Computed values

| compound | symmetry | method | shortest Ag–Po bond length [angstrom] | shortest Gd–Po bond length [angstrom] | shortest Ba–Po bond length [angstrom] |
|---|---|---|---|---|---|
| AgGdBaPo3 | No. 63 | r²SCAN+rVV10 | 2.87 | 3.19 | 3.55 |